{"formula": "Sc3AgAl3Si2", "sg": "P-62m", "case": "(10-10) surface, outermost layer a half layer of ScAgAl, subsurface Al", "xc": "r²SCAN", "workfunction [eV]": 3.83}
{"formula": "Ni4AgS8", "sg": "F-43m", "case": "(001) surface, slab thickness = 4.8 Å", "xc": "MS-B86bl", "workfunction [eV]": 5.59}
{"formula": "TiCoSi", "sg": "Pnma", "case": "(210) surface", "xc": "r²SCAN", "workfunction [eV]": 4.62}
{"formula": "Nb4GeC2Sb", "sg": "P-6m2", "case": "(11-20) surface, slab thickness = 4.9 Å", "xc": "HSE", "workfunction [eV]": 4.02}
{"formula": "Ba2Ir2InSn3", "sg": "Cm", "case": "(001) surface, outermost layer In, subsurface BaIr", "xc": "r²SCAN", "workfunction [eV]": 3.55}
{"formula": "TiCuGe", "sg": "Pnma", "case": "(001) surface, outermost layer a half layer of Cu, subsurface Cu", "xc": "r²SCAN", "workfunction [eV]": 4.31}
{"formula": "tetragonal V5Si3", "case": "(213) surface", "xc": "r²SCAN", "workfunction [eV]": 4.38}
{"formula": "Cr4Co7Ga3", "sg": "R-3m", "case": "(11-20) surface", "xc": "r²SCAN", "workfunction [eV]": 4.78}
{"formula": "hexagonal ZrRuAs", "case": "(10-10) surface, outermost layer ZrRuAs, subsurface Ru", "xc": "r²SCAN", "workfunction [eV]": 4.24}
{"formula": "LuNiSn", "sg": "Pnma", "case": "(101) surface, spin polarisation off", "xc": "r²SCAN", "workfunction [eV]": 3.48}
{"formula": "Mn2Fe3Ge", "sg": "P63/mmc", "case": "(11-20) surface", "xc": "r²SCAN", "workfunction [eV]": 3.72}
{"formula": "CaIr2Ge2", "sg": "I4/mmm", "case": "(101) surface, ending in Ge over Ir", "xc": "r²SCAN", "workfunction [eV]": 4.44}